Calculated properties

ZrTi₂In₅ [No. 139] / r²SCAN / rigidity modulus: 56.3 GPa / Young's modulus: 140 GPa / Poisson's ratio (μ): 0.25 / density ρ: 7.67 g/cm3 / bulk modulus −V(∂P/∂V): 91.6 GPa
Pd₅SnSi [No. 123], (001) face / r²SCAN (remark: on the Pd side of (001), nearest to Pd) / r2SCAN H₂S* dissociation barrier: 0.18 eV / r²SCAN co-adsorption energy of adjacent H₂S fragments: -1.43 eV / r2SCAN TS energy for H₂S dissociation relative to the gas-phase molecule and clean surface: -0.481 eV